Calculated properties

* Co3NiO8 [C2/m]: r2SCAN+U mean electron effective mass 1.60 electron masses
* SnBeLi2S4 [I-4]: r2SCAN mean electron effective mass 0.50 electron masses
* LiRu3O8 [P21/c]: r2SCAN mean electron effective mass 7.30 electron masses
* Al6GaAs7 [R3m]: HSE06 mean electron effective mass 0.32 electron masses
* Na12Cs2S7 [P-3]: r2SCAN mean electron effective mass 0.30 electron masses